At the r2SCAN level, Au2Ge in Imma (no spin) shows a cell volume per atom of 19.5 Å^3/atom.
According to r2SCAN, orthorhombic ZrHfGe₄ in Amm2, orthorhombic has an enthalpy of formation of -0.55 eV/atom.
At the r2SCAN level, hexagonal FeTaSi in P-62m, hexagonal shows a Drude plasma frequency of 1.88 eV, a vF,rms of 2.08 ×10⁵ m/s, a product of resistivity and mean free path of 30.7 ×10⁻¹⁶ Ω m², a ħω_p,min of 1.41 eV, a largest principal plasma frequency of 2.59 eV and a resistivity–mean free path product along the best axis of 17.0 ×10⁻¹⁶ Ω m².
At the HSE06 level, monoclinic Zn₂Mg₃O₅ in C2/m, monoclinic shows a calculated band gap of 4.42 eV.